Computed values

| crystal | space group | case | method | remark | result |
|---|---|---|---|---|---|
| CaYAsSe | R3m | - | r²SCAN+rVV10 | - | vibrational Helmholtz energy A$_{vib}$ at 50 K 28 meV/atom; vibrational Helmholtz energy A$_{vib}$ at 100 K 25 meV/atom; vibrational Helmholtz energy A$_{vib}$ at 200 K 5 meV/atom; vibrational Helmholtz energy A$_{vib}$ at 298 K -25 meV/atom; vibrational Helmholtz energy A$_{vib}$ at 600 K -162 meV/atom; vibrational Helmholtz energy A$_{vib}$ at 1000 K -403 meV/atom |
| LuP5O14 | C2/c | - | DFT (r2SCAN) | - | Lu 5d orbital occupancy per atom 1.1; normalized first moment of the occupied Lu 5d projected density of states about the VBM -3.72 eV; Lu 4f orbital occupancy per atom 14; normalized first moment of the occupied Lu 4f projected density of states about the VBM -1.25 eV; P 3p orbital occupancy per atom 1.1; normalized first moment of the occupied P 3p projected density of states about the VBM -5.94 eV |
| ordered Cd$_{0.5}$Hg$_{0.5}$Se | R-3m | - | DFT (r2SCAN) | - | volumetric mass density 8.361 g/cm^3; average distance from each atom to its closest neighbor 2.849 Å |
| Hf$_{2}$FeIr | Fm-3m | - | DFT (r2SCAN) | - | magnetic moment on the hafnium atom -0.21 μ_B; magnetic moment on the iron atom 1.77 μ_B; magnetic moment on the iridium atom 0.16 μ_B |
| Li$_{2}$MgNpS$_{4}$ | P2/m | - | hybrid DFT (HSE06) | - | theoretical VBM–CBM gap 2.5 eV |
| Zr$_{6}$FeAl$_{2}$H$_{10}$ | P-62c | - | DFT (r2SCAN) | - | B$_{0}$ 128 GPa |
| BiInSe$_{3}$ | R3m | In on the Bi site, at the allowed chemical potentials that minimize its formation energy | r²SCAN+rVV10 with HSE06 band edges | further charges may be stable | formation energy ΔE$_{f}$ with the Fermi level at the center of the bandgap 0.03 eV |
| 2H-LiNbS$_{2}$ | - | calculated at 300 K | DFT (r2SCAN) | - | a-axis lattice thermal conductivity 19 W/mK; lattice thermal conductivity κ$_{l}$ in the b direction 19 W/mK; lattice thermal conductivity κ$_{l}$ in the c direction 2.6 W/mK |
| RaMoF$_{6}$ | R-3m | -2% (11-20) biaxial strain | hybrid DFT (HSE06) | - | maximum site-projected spin moment 1.719 μ_B |
| Rb$_{2}$OsO$_{3}$ | P6$_{3}$/m | - | hybrid DFT (HSE06) | - | largest absolute integrated magnetization in any Os atomic sphere 0.73 μ_B; largest absolute integrated magnetization in any O atomic sphere 0.18 μ_B |
| Ca$_{2}$GeS$_{3}$ | Immm | - | DFT (r2SCAN) | - | m$_{e}$*[010] 0.073 m₀; effective mass of electrons along the crystallographic a axis 1.6 m₀; conduction-band effective mass along c 9.1 m₀ |
| Ca$_{2}$Ru$_{1.5}$Sb$_{0.5}$O$_{7}$ | Fd-3m | random-alloy phase | DFT (r2SCAN) | - | mixing enthalpy ΔH$_{mix}$ 9.8 meV/atom; symmetric Margules parameter W 0.286 eV per shared site; volumetric mass density 5.01 g/cm^3; excess volume relative to Vegard's law 0.2 % |
| Ba$_{3}$Ag$_{2}$Sn$_{9}$ | Immm | - | DFT (r2SCAN) | - | L* value 82; redness (a*) 0.00; b* 1; chroma C* 1 |
| Y$_{2}$MnNi$_{9}$ | P4/mmm | - | DFT (r2SCAN) | - | saturation magnetization 0.50 T; spin polarization at the Fermi level -60 % |
| MgFeGa$_{4}$O$_{8}$ | Cm | - | r²SCAN+U and HSE06 | - | frequency of the strongest IR mode 356 cm-1; integrated molar absorption coefficient of the strongest IR band 1730 km/mol; infrared intensity sum 8774 km/mol; highest polar LO phonon frequency 720 cm-1 |
| Mg$_{5}$Rh$_{6}$As | Immm | - | DFT (r2SCAN) | - | hyperbolic spectral bandwidth Δ(ħω) 0.00 eV; ⟨ε$_{2}$^inter⟩ (800–2500 nm) 27 |
| Ta$_{2}$Nb$_{5}$Mo | I4/mmm | - | DFT (r2SCAN) | - | magnitude of e²qQ/h at the Mo site 0.624 MHz; highest zero-field quadrupole resonance frequency of the Mo nuclei 0.187 MHz |
| RbAcPdO$_{3}$ | C2/m | - | DFT (r2SCAN) | - | Ac 5f orbital occupancy per atom 0.5; normalized first moment of the occupied Ac 5f projected density of states about the VBM -2.54 eV; O 2p orbital occupancy per atom 4.8; normalized first moment of the occupied O 2p projected density of states about the VBM -2.73 eV |
| TaW2Co2NiB3 | P21/c | (011) surface, no spin | DFT-LDA | - | surface energy σ 4.0 J m⁻² |
| Mg2Ga2Se5 | P-3m1 | at 600 K | r²SCAN+rVV10 | - | wavenumber below which modes carry 50% of the heat in a polycrystal with 100 nm grains 62 cm-1; wavenumber below which modes carry 90% of the heat in a polycrystal with 100 nm grains 108 cm-1 |
| Y$_{3}$AgAl$_{3}$Sn$_{2}$ | P-62m | - | DFT (r2SCAN) | - | B$_{0}$ 77 GPa |
| Bi$_{5}$Fe$_{7}$O$_{18}$ | C2 | - | DFT (r2SCAN) | - | net magnetization after relaxing the spin orientations 0.09 T; stabilisation of the most favourable collinear or non-collinear magnetic structure with respect to FM 272 meV per magnetic atom |
| (H$_{3}$O)(HF)F | P2$_{1}$/c | - | r²SCAN+rVV10 | - | mean Bader basin volume V$_{Bader}$ of O 16.1 Å3; mean Bader basin volume V$_{Bader}$ of H 1.1 Å3; mean Bader basin volume V$_{Bader}$ of F 16.2 Å3 |
| pyrochlore Sc2Si2O7 | Fd-3m | at 8 GPa | DFT (r2SCAN) | - | lowest zone-center optical phonon frequency (negative if imaginary) 65.24 cm-1 |